DFT results

crystal, space group, theory, remark, result
Ba2PtRhO6, C2/m, r²SCAN, -, nearest neighbours (Rh–O) 2.00 Å; nearest neighbours (Pt–O) 2.02 Å; nearest neighbours (Ba–O) 2.60 Å
VCoP, Pnma, r2SCAN + SOC, -, magnetic anisotropy constant 0.059 MJ/m³; magnetic anisotropy energy 0.012 meV per magnetic atom
K11LiMn4O16, I-42m, r2SCAN+U, -, "electrons per atom (filled shells, K 3p) 5.9; band centre from the valence band top (filled shells, K 3p) -12.89 eV; electrons per atom (filled shells, Mn 3d) 4.8; band centre from the valence band top (filled shells, Mn 3d) -4.24 eV; electrons per atom (filled shells, O 2p) 5.0; band centre from the valence band top (filled shells, O 2p) -2.70 eV"
Ru3RhAl4, I4/mmm, r²SCAN, -, wavelength (dip in reflectance) 590 nm; reflectance (dip in reflectance) 31 %
P63/mmc Dy(0001) on I-42m V3S(110), -, r2SCAN+rVV10, -, work of separation 2.98 J/m²; shortest distance across 2.71 Å; contact potential -0.244 eV
TaW2Mo5, I4/mmm, HSE06, -, calculated band gap 0.00 eV
SrTiSi3O9, P-6c2, r²SCAN, -, strongest infrared line 918 cm-1; strongest infrared line's intensity 3782 km/mol; total infrared intensity 14262 km/mol; highest polar longitudinal frequency 1120 cm-1
HfZr3N4, P4/mmm, LDA, doubtful: it includes the strain energy of another functional's geometry, formation energy -2.18 eV/atom